| Compound | Space group | System | Theory | Result |
|---|---|---|---|---|
| Ag2CdSiTe4 | I-42m | interstitial H, in the growth that favours it most | r²SCAN+rVV10 with HSE06 band edges | formation energy with Fermi level at valence band top (charge +1) 1.19 eV; formation energy with Fermi level at valence band top (charge -1) 2.10 eV |
| P4/nmm LaOBr(001) on P42/nmc ZrO2(001) | - | - | r²SCAN+rVV10 with HSE06 band edges | valence offset (film less substrate) 1.11 eV; conduction offset (film less substrate) 0.44 eV |
| Amm2 KNbO3(010) on Fd-3m Si(100) | - | - | r²SCAN+rVV10 with HSE06 band edges | valence offset (film less substrate) -3.15 eV; conduction offset (film less substrate) -0.975 eV |
| rhombohedral RhSn$_{6}$Ir$_{3}$S$_{6}$ | R$\bar{3}$ | - | r²SCAN | density 7.85 g/cm³; energy above competing phases -1 meV/atom; cohesive energy 4.58 eV/atom |